First-principles data

| Formula | Symmetry | Functional | Result |
|---|---|---|---|
| Heusler Ru2MnSi | Fm-3m | revPBE+D3 | volume of the conventional unit cell (Z = 4) 198.4 Å³ |
| MgZrTa<sub>2</sub>O<sub>8</sub> | C2/c, #15 | PBEsol | unit-cell volume 547.7 Å³; number of atoms in the cell 48 |
| Mg<sub>5</sub>ZnO<sub>6</sub> | P-3m1, #164 | LDA | conventional cell volume 109.0 Å³; number of atoms in the cell 12 |
| AcN | P6<sub>3</sub>mc, #186 | TPSS | unit cell volume 99.83 Å³; number of formula units Z 2 |
| Zr<sub>6</sub>Sb<sub>2</sub>N | C2/m, #12 | r²SCAN | volume of the unit cell 366.8 Å³; number of atoms in the cell 18 |
| Zr<sub>4</sub>C<sub>3</sub>Br<sub>2</sub> | P-3m1, #164 | r²SCAN | volume of the conventional unit cell 155.3 Å³; number of atoms in the cell 9 |
| Ti<sub>4</sub>ZnBi<sub>2</sub> | I4/mcm, #140 | r2SCAN+rVV10 | cell volume (28 atoms) 559.4 Å³ |
| CSi<sub>5</sub> | P3m1, #156 | PET-OMat-S (machine-learned potential) | volume of the unit cell (6 atoms) 101.1 Å³ |
| La<sub>2</sub>MnVO<sub>6</sub> | P2<sub>1</sub>/c, #14 | r²SCAN | unit cell volume 246.6 Å³; number of formula units Z 2; volume per atom 12.33 Å³ |
| MgAl2B6 | P6/mmm | HSE06 | unit cell volume 78.09 Å³; number of atoms in the cell 9 |
| RuNi<sub>3</sub> | Pm-3m, #221 | r²SCAN | cell volume V (Z = 1) 45.11 Å³; volume per atom 11.28 Å³ |
| NaCdSb | Pnma, #62 | r²SCAN | unit cell volume (Z = 4) 323.2 Å³ |
| KAlGeO<sub>4</sub> | I-4, #82 | r²SCAN | volume of the conventional unit cell (Z = 2) 223.3 Å³ |
| Ba<sub>2</sub>Ag<sub>3</sub>Ga<sub>5</sub> | P-4m2, #115 | r²SCAN | unit cell volume (10 atoms) 232.6 Å³; volume per atom 23.26 Å³ |
| BaBi2Ta2O9 | I4/mmm | r²SCAN | unit cell volume 385.1 Å³; number of formula units Z 2 |
| KNaBeGeI<sub>6</sub> | R3, #146 | r²SCAN | conventional cell volume (hexagonal axes, 30 atoms) 1244 Å³ |
| RbZnAlBr6 | P312 | HSE06 | cell volume V 301.4 Å³; number of atoms in the cell 9 |
| Al6N5Sb | R3 | r²SCAN | unit cell volume (hexagonal axes) 454.2 Å³; number of formula units Z 3 |
| Cs<sub>2</sub>Sn<sub>2</sub>Te<sub>5</sub> | C2/c, #15 | r2SCAN+rVV10 | volume of the conventional unit cell (Z = 8) 3223 Å³; volume per atom 44.76 Å³ |
| Pb<sub>2</sub>SnTiO<sub>6</sub> | Pmm2, #25 | PBE | conventional cell volume 148.4 Å³; number of formula units Z 1 |
| CdHgZn2S4 | Cm | Stillinger-Weber (force field) | unit cell volume 355.9 Å³; number of formula units Z 2 |
| Sc<sub>4</sub>BiSe<sub>3</sub> | Pmmm, #47 | SevenNet-0 (machine-learned potential) | unit cell volume (Z = 1) 181.1 Å³; volume per atom 22.64 Å³ |
| ZnHgTeSe | Cm, #8 | PET-MAD-S 1.6 (machine-learned potential) | cell volume V 458.9 Å³; number of atoms in the cell 16 |
| WCoB2 | Pnma | r²SCAN | cell volume (Z = 4) 145.0 Å³; volume per atom 9.060 Å³ |